With r2SCAN, we obtain for orthorhombic MnB4 (space group Pnnm) a specific heat at 300 K of 0.722 J/(g K).